DFT results

orthorhombic Zr₃NiPt₂Zn₂Al in Amm2; r²SCAN; C11 183 GPa; C12 136 GPa; C13 138 GPa; C22 231 GPa; C23 108 GPa; C33 226 GPa
monoclinic Ba₂BiSb₃Se₈ in Cm; r2SCAN+D3(BJ); ρ_calc 5.680 g cm⁻³; mean nearest-neighbour (NN) spacing 2.697 Å; a 22.24 Å; lattice constant b 5.697 Å; cell length c 6.847 Å; β angle of the conventional unit cell 93.66 degrees
monoclinic Zn₄S₂SeTe in Pm, uniaxial strain ∥ [100]: +0.8%; HSE06; calculated VBM–CBM gap 1.93 eV
triclinic BaNiPuS₄ in P1̄; r²SCAN; effective mass of electrons at an angle of 4° to the crystallographic b axis 2.3 m0; effective electron mass at 7° to the ab-plane normal 11 m0; electron mass in a direction 7° away from the perpendicular to the b–c plane 23 m0
tetragonal Ca₅Si₃ in I4/mcm; r²SCAN; magnetic moment 0.00 Bohr magnetons per atom
monoclinic Ca₃MgV₁₂O₃₂ in C2/m; HSE06; average volume per atom 13.0 Å³/atom
trigonal Sr₃Cu₂RhO₉ in P3̄m1; r²SCAN; B0 152 GPa
monoclinic Nb₅W₅Mo₂ in C2/m; r²SCAN; B0 248 GPa